Within TPSS, Li3BaSr2P3 in #155 (remark: doubtful: it includes the strain energy of another functional's geometry) is found to have an energy of mixing from LiSrP and LiBaP in the P-6m2 structure of 7.052 meV/atom.